Computed values

Crystal; Space group; Functional; Result
Ba23HgSb8(BO3)8; P3m1, #156; HSEsol; unit-cell volume (64 atoms) 1567 Å³
CsYbGaS3; Cmcm; r²SCAN+rVV10; unit-cell volume (24 atoms) 655.0 Å³